Calculations on TaWS<sub>2</sub>Se<sub>2</sub> (No. 156) with PBE+D3(BJ) yield a unit cell volume of 115.6 Å³ and a number of atoms in the cell of 6.
Calculations on Ca<sub>7</sub>MnSn<sub>4</sub>Se<sub>16</sub> (No. 12) with HSEsol yield a unit cell volume of 1529 Å³ and a number of formula units Z of 2.
With DFT (r2SCAN), we obtain for Ba<sub>2</sub>SrMg<sub>2</sub>As<sub>4</sub> (No. 12) a cell volume of 514.4 Å³ and a number of atoms in the cell of 18.
With DFT (r2SCAN), we obtain for ZrMn<sub>2</sub>FeIr<sub>4</sub> (No. 139) a conventional cell volume of 237.8 Å³ and a number of atoms in the cell of 16.